DFT results

Crystal	Symmetry	Functional	Result
AlRhCoMn	F-43m, #216	r2SCAN + SOC	m_orb(Rh) for M ∥ [110] 0.003 Bohr magnetons; m_orb(Al) for M ∥ [110] -0.001 Bohr magnetons
CrFe2B4	Immm	r2SCAN + SOC	Cr orbital magnetic moment (spin quantization axis along b) 0.000 Bohr magnetons
Rb2NaMoCl6	Fm-3m	r2SCAN + SOC	μ_orb of Mo (spins ∥ c) -0.056 Bohr magnetons; μ_orb of Mo (spins ∥ a) -0.055 Bohr magnetons
PtRhNiHf	Pmmm, #47	r2SCAN + SOC	Pt orbital magnetic moment (spin quantization axis along b) 0.021 Bohr magnetons